Simulation summary

PBEsol run on ordered Cs0.5Rb0.5F [P4/mmm] finished: formation energy per atom = -2.58 eV atom⁻¹